Calculated properties

## hexagonal NiCu [P-6m2], 1 + 1 superlattice
PBEsol+DMFT results
γel: 7.688 mJ/(mol K²)

## orthorhombic V2TiC2 [Immm]
PBEsol+DMFT results
γel: 4.985 mJ/(mol K²)

## hexagonal V4GeAsN2 [P-6m2]
r2SCAN results
energy above the convex hull: 103 meV atom⁻¹
cohesive energy Ec: 5.21 eV/atom
density of states at the Fermi energy: 0.60 per eV per atom
band-structure Sommerfeld coefficient γ_band: 11.36 mJ/(mol K²)
theoretical density: 6.62 g/cm3

## trigonal Cs3Sb2Br9 [P-3m1]
r2SCAN+rVV10 results
Cv (T = 50 K): 237 J/(mol K)
Cv (T = 100 K): 307 J/(mol K)
Cv (T = 200 K): 336 J/(mol K)
Cv (T = 298 K): 343 J/(mol K)
Cv (T = 600 K): 347 J/(mol K)
Cv (T = 1000 K): 349 J/(mol K)

## monoclinic VCsSe2 [C2/c]
PBEsol+DMFT results
γel: 62.00 mJ/(mol K²)

## calcite-type FeBO3
r2SCAN+U results
vibrational entropy at 50 K: 1.5 J/(mol K)
vibrational entropy at 100 K: 10.0 J/(mol K)
vibrational entropy at 200 K: 37.5 J/(mol K)
vibrational entropy at 298 K: 64.5 J/(mol K)
vibrational entropy at 600 K: 129.0 J/(mol K)
vibrational entropy at 1000 K: 186.0 J/(mol K)

## orthorhombic Co4Er4BC3 [Fmmm]
PBEsol+DMFT results
γel: 68.69 mJ/(mol K²)

## rhombohedral Mn2S3O12 [R-3]
r2SCAN+U results
Cv (T = 50 K): 44 J/(mol K)
Cv (T = 100 K): 114 J/(mol K)
Cv (T = 200 K): 209 J/(mol K)
Cv (T = 298 K): 270 J/(mol K)
Cv (T = 600 K): 362 J/(mol K)
Cv (T = 1000 K): 398 J/(mol K)